r2SCAN+U run on YFe3(BO3)4 (space group P3121) finished: net moment = 0.0 μB/atom
r2SCAN meta-GGA run on B₃₂Fe₅₅W₁₃ amorphous alloy (remark: a learned potential made the glass) finished: harmonic heat capacity (500 K) = 0.397 J/(g K), harmonic heat capacity (600 K) = 0.406 J/(g K)
r2SCAN meta-GGA run on Ba2Au3Ga4Al (space group P-4m2) finished: field gradient Vzz (Ba) = 4.23 ×10²¹ V/m², field gradient's asymmetry (Ba) = 0.24, quadrupole coupling size (Ba) = 24.2 MHz, highest NQR line (Ba) = 12.2 MHz, field gradient Vzz (Al) = -1.78 ×10²¹ V/m², field gradient's asymmetry (Al) = 0.00
r2SCAN+DMFT at 600 K with a fixed double counting, paramagnetic run on VSi3C4 (space group P-43m), double counting: fixed, bands: r2scan, kelvin: 600 finished: paramagnet's gap by DMFT = 0.0 eV
r2SCAN+rVV10 run on a-Hf₀.₆₆Nb₀.₃₄O₂.₁₇ (remark: a learned potential made the glass) finished: electronic dielectric constant = 4.37, static dielectric constant = 19.8
r2SCAN meta-GGA run on Ce₃AlCrS₇ (space group No. 173) finished: states at the Fermi level per eV per atom of its element (Ce 5d) = 0.034, states at the Fermi level per eV per atom of its element (Ce 4f) = 0.11, states at the Fermi level per eV per atom of its element (Al 3p) = 0.003, states at the Fermi level per eV per atom of its element (Cr 3d) = 0.48, states at the Fermi level per eV per atom of its element (S 3p) = 0.033
r2SCAN+rVV10 run on C10H4O2S4 (space group P-1) finished: hole mass (harmonic mean over directions) = 3.033 m_e
r2SCAN+rVV10 run on AgInSeS (space group I212121), (011) surface, ending in Ag over Se, from the bulk band edges finished: surface ionization energy = 5.7 eV